Computed values

We ran PBEsol on Hf$_8$Si (space group I4/mmm, tetragonal) and found that its lowest optical phonon at the zone centre (negative if imaginary) is 75.55 cm⁻¹.